Formula  Symmetry  Functional  BSE-calculated electron–hole binding energy of the lowest-lying spin-singlet exciton [eV]  E(first bright exciton) − E(S$_{1}$) [meV]  Energy spacing from the lowest singlet exciton (S$_{1}$) to the first nondark one [meV]  Total oscillator strength f$_{tot}$ of the first bright exciton [per nm³]  Oscillator strength f of the lowest-energy bright exciton, maximized over light polarization [per nm³]  Exciton singlet–triplet splitting [meV]
sodium cyanamide (Na$_{2}$CN$_{2}$)  C2/m, No. 12  the Bethe-Salpeter equation (on r2SCAN's bands)  1.308  965  413  0.29  0.9  544.1